tetragonal Nb$_{3}$WMo$_{4}$ in P4/mmm by r²SCAN → unit-cell volume (8 atoms) 131.4 Å³, volume per atom 16.43 Å³
Ti2NbNi2Al5 in P4/mbm by r²SCAN → cell volume V 294.0 Å³, number of atoms in the cell 20
monoclinic Ga$_{4}$N$_{2}$PAs in Cm by MACE-MPA-0 (machine-learned potential) → unit cell volume 267.0 Å³, number of formula units Z 2
monoclinic CaInSn$_{4}$ in C2/m by HSE06 → unit-cell volume 336.3 Å³, number of formula units Z 2
orthorhombic HfTi$_{2}$Pt$_{4}$Sb$_{4}$ in Ama2 by PBEsol (remark: doubtful: it relaxed to a cell whose proportions differ from the given one's by over 8%) → unit cell volume (Z = 4) 945.3 Å³, volume per atom 21.48 Å³
cubic CuZnAs in F-43m by PBE → unit cell volume (Z = 4) 206.8 Å³, volume per atom 17.23 Å³
AgAu7CuSn2 in Cm by PBEsol → unit cell volume (22 atoms) 400.5 Å³, volume per atom 18.20 Å³
α-iron sesquioxide in R-3c by r²SCAN → cell volume (hexagonal axes) 298.8 Å³, number of atoms in the cell 30
hexagonal cadmium(II) oxide in P6$_{3}$/m by LDA → cell volume V 226.6 Å³, number of atoms in the cell 12
orthorhombic K$_{2}$SiN$_{2}$ in Ibam by HSE06 → volume of the unit cell 334.4 Å³, number of atoms in the cell 20
MgIn2SnO6 in R3 by r²SCAN → unit cell volume (hexagonal axes) 358.8 Å³, number of formula units Z 3, volume per atom 11.96 Å³
orthorhombic CoNi$_{4}$Au$_{3}$ in Cmmm by r²SCAN → unit cell volume 212.6 Å³, number of atoms in the cell 16, volume per atom 13.29 Å³
orthorhombic Mn$_{3}$Ni$_{4}$Sb$_{3}$ in Imm2 by r²SCAN → volume of the conventional unit cell 314.4 Å³, number of formula units Z 2
orthorhombic ordered Ge$_{0.8}$Sn$_{0.2}$Te in Immm by HSE06 → unit cell volume (20 atoms) 551.7 Å³
tetragonal EuVNiAs$_{2}$ in I-4m2 by PBEsol → volume of the unit cell 177.1 Å³, number of atoms in the cell 10
trigonal Ga$_{2}$SeS in P3m1 by LDA → conventional cell volume 176.9 Å³, number of formula units Z 2, volume per atom 22.11 Å³
trigonal K$_{2}$LiMnH$_{6}$ in P-3m1 by r²SCAN → unit cell volume (10 atoms) 134.5 Å³
tetragonal Ca$_{4}$Cu$_{4}$SbAs$_{3}$ in I4mm by PBEsol → conventional cell volume (24 atoms) 472.8 Å³
tetragonal ZnNiN in P4/mmm by r²SCAN → conventional cell volume 32.88 Å³, number of atoms in the cell 3, volume per atom 10.96 Å³
tetragonal ordered Sc$_{0.75}$In$_{0.25}$N in I4/mmm by PBEsol → unit cell volume (16 atoms) 184.0 Å³
rhombohedral Ga$_{4}$BP$_{5}$ in R3m by r²SCAN → unit cell volume (hexagonal axes, Z = 3) 556.4 Å³, volume per atom 18.55 Å³
cubic ordered Ge$_{0.5}$Si$_{0.5}$O$_{2}$ in F-43m by r²SCAN → unit cell volume (24 atoms) 455.5 Å³
cubic yttrium trifluoride in Fm-3m by LDA → volume of the unit cell (16 atoms) 160.4 Å³, volume per atom 10.03 Å³
tetragonal Lu$_{2}$CrO$_{6}$ in I-42m by r²SCAN → unit cell volume (18 atoms) 230.6 Å³
orthorhombic ordered LaZn$_{0.5}$Cd$_{0.5}$ in Pmm2 by r²SCAN+rVV10 → conventional cell volume (4 atoms) 107.4 Å³
orthorhombic AuAsS in Pca2$_{1}$ by rev-vdW-DF2 → cell volume V 263.0 Å³, number of formula units Z 4, volume per atom 21.92 Å³
tetragonal Sr$_{2}$CuCrO$_{3}$S in P4/nmm by HSE06 → unit cell volume 234.8 Å³, number of formula units Z 2
tetragonal VTaNbC$_{3}$ in I4mm by PBEsol → unit cell volume (12 atoms) 124.4 Å³
trigonal HfMo$_{3}$Se$_{2}$Te$_{6}$ in P3m1 by r²SCAN+rVV10 → conventional cell volume 306.6 Å³, number of formula units Z 1, volume per atom 25.55 Å³
Zn2SeTe in P4/mmm by MS2 → volume of the conventional unit cell 81.93 Å³, number of formula units Z 1
cubic TaRu$_{3}$C in Pm-3m by PBEsol → volume of the unit cell 64.35 Å³, number of formula units Z 1
tetragonal Al$_{2}$SiTe in I-42d by r²SCAN → unit-cell volume (16 atoms) 422.1 Å³